First-principles data

## BaCuF4 (space group Cmc21)
PBE results
conventional cell volume (24 atoms): 366.0 Å³

## F7 Pa1 Tl3 (space group Cm)
r2SCAN results
unit cell volume: 451.4 Å³
number of formula units Z: 2

## LiGeN (space group P63mc)
vdW-DF-cx results
cell volume V (Z = 2): 74.47 Å³

## Ba1 O6 Se1 Sr1 Zn1 (space group F$\bar{4}$3m)
PBEsol results
cell volume (40 atoms): 484.0 Å³

## Ca3 N8 Ta3 Zr1 (space group R$\bar{3}$m)
r2SCAN results
cell volume (hexagonal axes): 581.4 Å³
number of atoms in the cell: 45

## CdF2 (space group Pnma)
MACE-MPA-0 (machine-learned potential) results
unit-cell volume: 153.1 Å³
number of formula units Z: 4
volume per atom: 12.76 Å³

## Au1 Sb1 Sn1 (space group P2$_1$3)
PBEsol results
cell volume: 291.6 Å³
number of formula units Z: 4
volume per atom: 24.30 Å³

## IrRhAgGa (space group F-43m)
PBEsol results
cell volume (Z = 4): 230.7 Å³

## BaSc2SnO6 (space group P4/mmm)
PBEsol results
unit-cell volume (10 atoms): 134.9 Å³
volume per atom: 13.49 Å³

## O3 Tl2 (space group Ia$\bar{3}$)
PBEsol results
unit cell volume: 1194 Å³
number of atoms in the cell: 80
volume per atom: 14.92 Å³

## RbCaAuS2 (space group Cmme)
HSE06 results
cell volume: 613.7 Å³
number of formula units Z: 4

## Al1 Zn1 (space group Pmma)
PBEsol results
cell volume V (Z = 2): 61.85 Å³

## Co1 Ga5 Y1 (space group P4/mmm)
LDA results
cell volume: 113.2 Å³
number of atoms in the cell: 7

## Cl1 Rb1 Se2 Th1 (space group P2$_1$/m)
r2SCAN+rVV10 results
conventional cell volume: 350.6 Å³
number of formula units Z: 2

## Co3 Ni1 S4 Se4 (space group C2/m)
r2SCAN+rVV10 results
unit cell volume (24 atoms): 394.5 Å³

## MnCoTi2O6 (space group R3)
PBEsol results
unit cell volume (hexagonal axes, Z = 3): 298.9 Å³

## Ca5Sb3O (space group I4/mcm)
r2SCAN+rVV10 results
unit cell volume (Z = 4): 964.1 Å³

## N6 Ti5 Zr1 (space group C2/m)
PBE results
cell volume (Z = 2): 241.4 Å³

## C2 Si1 Ti1 (space group Pmc2$_1$)
PBEsol results
remark: doubtful: it relaxed to a cell whose proportions differ from the given one's by over 8%
cell volume (Z = 2): 88.31 Å³

## C2 Er2 Lu1 (space group P3m1)
r2SCAN results
volume of the conventional unit cell: 98.65 Å³
number of atoms in the cell: 5
volume per atom: 19.73 Å³

## B2 Ni1 (space group Pmmn)
PBEsol results
unit-cell volume (6 atoms): 46.73 Å³
volume per atom: 7.788 Å³

## Cs3Rb2CuSbAs (space group R3m)
PET-OMat-S (machine-learned potential) results
volume of the conventional unit cell (hexagonal axes, Z = 3): 986.8 Å³
volume per atom: 41.12 Å³

## Cd3Zn2S2Te3 (space group Imm2)
PBEsol results
cell volume: 550.6 Å³
number of formula units Z: 2

## Bi2MgO5 (space group Pbca)
HSE06 results
volume of the conventional unit cell: 887.0 Å³
number of formula units Z: 8
volume per atom: 13.86 Å³

## Ca1 Rh1 Sn5 (space group P4/mmm)
PBEsol results
volume of the conventional unit cell (Z = 1): 165.7 Å³

## Co1 Se2 Ti6 (space group P$\bar{6}$2m)
SevenNet-l3i5 (machine-learned potential) results
cell volume V (Z = 1): 139.6 Å³
volume per atom: 15.52 Å³

## ordered Si$_{0.5}$Ge$_{0.5}$ (space group P6$_3$/mmc)
WC results
unit cell volume: 72.59 Å³
number of atoms in the cell: 4

## In1 Mg1 N1 Sc2 (space group P4/mmm)
PBEsol results
unit cell volume (Z = 1): 84.40 Å³

## Nb4TaN5 (space group I4/mmm)
PBE results
unit cell volume: 216.7 Å³
number of atoms in the cell: 20

## Ag1 Zn2 (space group P6$_3$/mmc)
HSE03 results
conventional cell volume (Z = 4): 188.3 Å³

## A15 Nb$_3$Si (space group Pm$\bar{3}$n)
r2SCAN+D3(BJ)-ATM+SOC results
cell volume V: 131.2 Å³
number of atoms in the cell: 8
volume per atom: 16.40 Å³

## Hf1 O8 Si1 Ti2 (space group Pm)
vdW-DF2 results
volume of the conventional unit cell: 132.1 Å³
number of formula units Z: 1
volume per atom: 11.01 Å³